DFT results

MgBi4O8 (P1) by r2SCAN -> hole effective mass along a direction 10° from [011] 0.46 m0, hole effective mass along a direction 15° from [01−1] 2.3 m0, mh at 8° to the (100) plane normal 7.5 m0
Ga5CoTm(112) slab (P4/mmm), 2 Ga termination above TmCoGa by r2SCAN -> half the trace of the surface stress tensor (tensile positive) 2.1 N/m
Mg2NbIr (F-43m) by r2SCAN -> a 6.398 Å, density ρ 8.466 g cm⁻³, average nearest-neighbour interatomic distance 2.770 Å, shortest interatomic contact 2.770 Å
AlGaLa2O6 (C2/m), at 600 K by r2SCAN -> frequency at 50% cumulative lattice thermal conductivity 95 cm⁻¹, frequency at 90% cumulative lattice thermal conductivity 503 cm⁻¹
TlC4O2F2 (P-1) by r2SCAN -> E above hull 264 meV per atom, E_coh per atom 5.33 eV/atom, density ρ 4.40 g cm⁻³, spin-orbit-corrected formation energy per atom -0.867 eV/atom
Sr3O5C (I4/mcm), V_{Sr} defect, site 8h at 0.18 0.68 0 by r²SCAN with HSE06 band edges (remark: further charges may be stable) -> number of unpaired electrons in the +2 charge state 0.00, number of unpaired electrons in the +1 charge state 1, number of unpaired electrons in the -1 charge state 1, number of unpaired electrons in the -2 charge state 0.00
AuAg2MgBa (Imm2) by r2SCAN -> interband ε2 at 3 eV 4.9, interband ε2 at 5 eV 4.4
Ga9Co2La (P6/mmm) by r2SCAN (remark: metallic, and in good metals electrons carry most of the heat) -> Pugh's ratio B/G 2.37, longitudinal sound velocity 4.57 km/s, shear sound velocity 2.38 km/s, mean acoustic wave velocity 2.66 km/s, ΘD 309 K, glass limit of κ_lat 0.79 W/mK
Ti2PtBa4O10 (Cmce), N_{O} defect, site 16g at 0.23 0.11 0.96, in the growth that favours it most by r²SCAN with HSE06 band edges -> E_form at the VBM (q = +1) 2.70 eV, E_form at the VBM (q = 0) 3.77 eV, E_form at the VBM (q = -1) 5.52 eV
NiSeO2 (P1), at 300 K by r²SCAN+U -> median free path ℓ of the phonons that carry heat 33 nm, median velocity of the phonons responsible for heat conduction 2.4 km/s, median lifetime of the phonons responsible for heat conduction 12 ps
Sr3Ag9Ga2 (Immm) by r2SCAN -> bare intraband plasma frequency ħω_p 4.22 eV, lowest unscreened intraband plasma energy over electric-field directions 3.52 eV, ħω of the lowest plasmon 8.22 eV, localised surface plasmon Q factor (−ε1/ε2) for 633 nm light 1.1, solar absorptance of an opaque sample 26 %, visible transmittance T_vis at a film thickness of 10 nm 34 %
Ag3AsSe3 (R3c) by HSE06 -> calculated direct gap Eg^dir 1.89 eV, calculated band gap with SOC 1.46 eV
CrCe3Rb3Se8 (R-3m) by r²SCAN+rVV10 -> Rb-site Vzz -5.80 ×10²¹ V/m², (Vxx − Vyy)/Vzz at the Rb site 0.12, Rb NQCC (absolute value) 18.7 MHz, Rb NQR frequency ν_NQR (highest line) 9.39 MHz, Cr-site Vzz -0.95 ×10²¹ V/m², (Vxx − Vyy)/Vzz at the Cr site 0.00
TcRe3 (P63/mmc) by r2SCAN -> electron occupation of the 5d subshell per rhenium atom 5.9, barycentre of the filled part of the Re 5d band referenced to the Fermi energy -2.96 eV, electron occupation of the 4d subshell per technetium atom 6.1, barycentre of the filled part of the Tc 4d band referenced to the Fermi energy -2.74 eV
TeAsBr (P3m1) by LDA -> heat of formation -0.39 eV/atom
diamond cubic silicon (Fd-3m), Ag_{i} defect by r²SCAN with HSE06 band edges -> trap level Et − Ev (+1/0) 1.12 eV, trap depth Ec − Et (+1/0) 0.03 eV
NaClO4·H2O (C2/c) by r2SCAN -> vibrational Helmholtz free energy at 50 K 133 meV per atom, vibrational Helmholtz free energy at 100 K 130 meV per atom, vibrational Helmholtz free energy at 200 K 119 meV per atom, vibrational Helmholtz free energy at 298 K 101 meV per atom, vibrational Helmholtz free energy at 600 K 16 meV per atom, vibrational Helmholtz free energy at 1000 K -143 meV per atom
Pd2Sr3Ge3 (Cmcm) by r2SCAN -> bare intraband plasma frequency ħω_p 3.33 eV, lowest unscreened intraband plasma energy over electric-field directions 2.30 eV, ħω of the lowest plasmon 12.41 eV, localised surface plasmon Q factor (−ε1/ε2) for 633 nm light 0.16, solar absorptance of an opaque sample 48 %, visible transmittance T_vis at a film thickness of 10 nm 38 %
Zn2Hg2S3Te (Cm) by Stillinger-Weber (force field) (remark: without LO-TO splitting) -> ω_max(Γ) 423 cm⁻¹
Sn2ZrHfS8 (C2/m), -1.2% biaxial strain in the (001) plane by r2SCAN -> volume per atom 23.2 Å^3/atom
Cu3NaF7 (C2/c), at 300 K by r2SCAN -> v_median of heat carriers along the axis of smallest κ 1.4 km/s, τ_median of heat carriers along the axis of smallest κ 2.7 ps
PdLuLiSi (F-43m) by r2SCAN -> electron occupation of the 5d subshell per lutetium atom 2.4, centroid of the occupied Lu 5d PDOS (E_VBM = 0) -2.80 eV, electron occupation of the 4f subshell per lutetium atom 14, centroid of the occupied Lu 4f PDOS (E_VBM = 0) -4.86 eV, electron occupation of the 4d subshell per palladium atom 9.2, centroid of the occupied Pd 4d PDOS (E_VBM = 0) -3.96 eV
Ca2V2O7 (calcium pyrovanadate) (C2/m) by r2SCAN -> rigidity modulus 31.7 GPa, Young's modulus E 84.0 GPa, Poisson coefficient 0.32, density ρ 3.02 g cm⁻³, modulus of hydrostatic compression 76.9 GPa, universal anisotropic index 1.6
Ir2VTaGe2 (Pm) by r2SCAN -> electron effective mass mn* (density of states) 0.47 m0, conduction band effective density of states Nc at 300 K 8.1e+18 cm⁻³, E_CB2 − E_CB1 0.10 eV, mh* 0.82 m0, density of states effective mass of holes 1.4 m0, hole effective density of states (Nv) at 300 K 4.3e+19 cm⁻³
In2CaSe4 (Cccm), at 300 K by r²SCAN+rVV10 -> frequency at 50% cumulative lattice thermal conductivity 36 cm⁻¹, frequency at 90% cumulative lattice thermal conductivity 103 cm⁻¹
Pd4ZrHf2Sb4 (I-42m), holes by r²SCAN + SOC (remark: The undoped crystal's own electrons and holes change the coefficient by 10 μV/K or more up to 10¹⁹ per cm³ at 900 K, and the second set's often at heavier doping and lower temperature too. Those values hang on the gap, and on giving electrons and holes the same relaxation time. HSE06 gives these bands a gap of 0.93 eV) -> 900 K Seebeck coefficient when doped to 1e+18 carriers per cubic centimeter 161 uV/K, 900 K Seebeck coefficient when doped to 1e+19 carriers per cubic centimeter 495 uV/K, 900 K Seebeck coefficient when doped to 1e+20 carriers per cubic centimeter 343 uV/K, 900 K Seebeck coefficient when doped to 1e+21 carriers per cubic centimeter 153 uV/K
CdCu2I3Br (Cm) by r²SCAN+rVV10 -> calculated direct gap Eg^dir 1.42 eV, calculated band gap with SOC 1.32 eV
SrZn(SO4)2 (R-3) by r2SCAN -> C11 136 GPa, C12 48.1 GPa, C13 43.3 GPa, C33 85.3 GPa, C44 39.1 GPa, C14 6.5 GPa
NbTaCa2O4F2 (Ima2) by r2SCAN -> rigidity modulus 73 GPa, Young's modulus E 187 GPa
AuRhTa2 (P4/mmm) by SCAN -> N(E) within ~0.4 eV of EF 0.575 states/eV per atom
Au5Mg2 (C2/c) by r2SCAN -> N(EF) including spin-orbit coupling 0.27 per eV per atom
InKFr2Cl6 (Fm-3m) by r²SCAN+rVV10 -> electron occupation of the 3p subshell per potassium atom 6.0, centroid of the occupied K 3p PDOS (E_VBM = 0) -10.95 eV, electron occupation of the 5s subshell per indium atom 0.8, centroid of the occupied In 5s PDOS (E_VBM = 0) -5.87 eV, electron occupation of the 5p subshell per indium atom 1.4, electron occupation of the 3p subshell per chlorine atom 5.6